{"formula": "RbBi2F7", "sg": "No. 5", "xc": "DFT (r2SCAN)", "net moment [μB/formula unit]": 0.00}
{"formula": "BaNi2TiO6", "sg": "No. 2", "xc": "r²SCAN+U", "remark": "the magnetic order is undecided", "net moment [μB/formula unit]": 2.0}
{"formula": "MnCr2Se3S", "sg": "No. 8", "xc": "DFT (r2SCAN)", "net moment [μB/formula unit]": 0.00}
{"formula": "BiCoTeO6", "sg": "No. 163", "xc": "r²SCAN+U", "net moment [μB/formula unit]": 0.00}
{"formula": "La2PdAu", "sg": "No. 11", "xc": "DFT (r2SCAN)", "net moment [μB/formula unit]": 0.00}
{"formula": "MgB2O4", "sg": "No. 15", "xc": "DFT (r2SCAN)", "net moment [μB/formula unit]": 0.00}
{"formula": "CsMnAuF6", "sg": "No. 74", "xc": "PBE+U", "remark": "another spin order may be lower", "net moment [μB/formula unit]": 3.71}
{"formula": "Ta4CN", "sg": "No. 14", "xc": "r²SCAN+rVV10", "net moment [μB/formula unit]": 0.00}
{"formula": "KNa3Ta4Si8O28", "sg": "No. 1", "xc": "DFT (r2SCAN)", "net moment [μB/formula unit]": 0.00}
{"formula": "Y2AlSe", "sg": "Cmcm", "xc": "DFT (r2SCAN)", "net moment [μB/formula unit]": 0.00}
{"formula": "LuPdGa2", "sg": "Cmcm", "xc": "optB86b-vdW", "net moment [μB/formula unit]": 0.00}
{"formula": "CeIrSiN", "sg": "P4/nmm", "xc": "DFT (r2SCAN)", "net moment [μB/formula unit]": 0.00}
{"formula": "CoAlNO", "sg": "No. 26", "xc": "hybrid DFT (HSE06)", "remark": "not the ground state", "net moment [μB/formula unit]": 3.0}
{"formula": "CuGa5Se8", "sg": "C2", "xc": "r²SCAN+rVV10", "net moment [μB/formula unit]": 0.00}
{"formula": "Sr2CrO3H", "sg": "No. 71", "xc": "rMS-RPBEl", "remark": "not the ground state", "net moment [μB/formula unit]": 3.00}
{"formula": "NaMnCrF6", "sg": "No. 148", "xc": "DFT (PBE)", "net moment [μB/formula unit]": 0.00}